Simulation summary

## FePt2 (space group C2/m)
BEEF-vdW results
magnetization M: 1.23 μ_B/atom

## Zn<sub>3</sub>Mo<sub>2</sub>O<sub>9</sub> (space group P2<sub>1</sub>/m, no. 11), Al atom occupying a Zn lattice site (AlZn), 2a (0, 0, 0)
r2SCAN with HSE06 band edges results
remark: further charges may be stable
zero-phonon line (ZPL) for hole capture at q = 0: 3.15 eV
lattice reorganization energy λ (h⁺ capture, initial q = 0): 1.02 eV
average phonon energy for hole capture in charge state 0: 78 meV
lower bound to the Huang-Rhys S factor for hole capture at a centre in charge state 0: 13.1
classical activation energy for non-radiative capture of a hole by the defect with charge 0: 1.11 eV
PL peak position for radiative hole capture by the 0 charge state: 2.13 eV

## Pb<sub>3</sub>SI<sub>3</sub>Br (space group P2<sub>1</sub>/m, no. 11)
r2SCAN+rVV10 results
S-site V<sub>zz</sub>: 2.52 ×10²¹ V/m²
sulfur electric field gradient (EFG) asymmetry parameter: 0.57
absolute value of the nuclear quadrupole coupling constant of sulfur: 4.23 MHz
highest nuclear quadrupole resonance frequency of sulfur: 2.23 MHz
Br-site V<sub>zz</sub>: -9.64 ×10²¹ V/m²
bromine electric field gradient (EFG) asymmetry parameter: 0.12

## CaMgSbCl (space group R-3m, no. 166)
rVV10 results
directionally averaged hole effective mass (harmonic mean): 0.411 m0
VRH shear modulus G: 21.52 GPa
E<sub>Hill</sub>: 54.98 GPa
elastic modulus C<sub>11</sub>: 67.50 GPa
elastic modulus C<sub>12</sub>: 30.65 GPa

## ordered W<sub>0.25</sub>Mo<sub>0.75</sub>STe (space group Cm, no. 8), neutral Te vacancy (VTe) (site 1 of 4), cell size N<sub>atoms</sub> = 24
r2SCAN0 results
remark: doubtful: the run may have ended in a false, metastable or unconverged electronic or spin state
computed E<sub>LUMO</sub> − E<sub>HOMO</sub>: 0.000 eV
net spin magnetisation per cell: 0.500 μ_B
maximum site-projected spin moment: 0.657 μ_B

## Sc<sub>4</sub>PI<sub>5</sub> (space group C2/m, no. 12)
r2SCAN+rVV10 results
bare intraband plasma frequency ħω_p: 1.87 eV
lowest of the three principal unscreened plasma energies: 0.48 eV
lowest volume plasmon energy E<sub>p</sub>: 9.43 eV
solar absorptance α<sub>s</sub> (opaque): 69 %
daylight transmission at 10 nm thickness: 66 %
hyperbolic bandwidth: 0.71 eV

## Y<sub>4</sub>CO<sub>2</sub>N (space group I4/mmm, no. 139)
r2SCAN results
imaginary dielectric function ε<sub>2</sub> (interband only) at 3 eV: 4.4
imaginary dielectric function ε<sub>2</sub> (interband only) at 5 eV: 3.3

## ZrTaZn<sub>6</sub> (space group P4/mmm, no. 123)
r2SCAN results
incompressibility: 124 GPa